formula & space group & theory & result \\
\hline
Al4B3P7 & Imm2 & PBEsol & conventional cell volume 454.9 Å³; number of atoms in the cell 28 \\
Cu$_2$RhW & P4/mmm & HSE06 & conventional cell volume (4 atoms) 53.63 Å³ \\